First-principles data

1. IrNaS2 [R-3m]: r2SCAN+SOC volume of the conventional unit cell (hexagonal axes, 12 atoms) 213.5 Å³, volume per atom 17.80 Å³
2. Cd4S3Se [Pm]: Stillinger-Weber (force field) volume of the conventional unit cell 204.2 Å³, number of formula units Z 1
3. Cd3Hg4Se2Te5 [R3m]: PBEsol volume of the conventional unit cell (hexagonal axes, Z = 3) 1375 Å³
4. CdMg4S3Te2 [Imm2]: PET-OMAD-S (machine-learned potential) volume of the conventional unit cell 534.4 Å³, number of formula units Z 2
5. Si3TiW4 [I4/mcm]: r2SCAN volume of the conventional unit cell (32 atoms) 455.7 Å³, volume per atom 14.24 Å³
6. Hg3Li2S4 [Cm]: r2SCAN+rVV10 volume of the conventional unit cell (Z = 2) 387.9 Å³
7. BaO4Tb2 [Pnma]: r2SCAN+rVV10 volume of the conventional unit cell (28 atoms) 437.1 Å³
8. AlGa5N6 [Cm]: SevenNet-l3i5 (machine-learned potential) volume of the conventional unit cell 277.0 Å³, number of atoms in the cell 24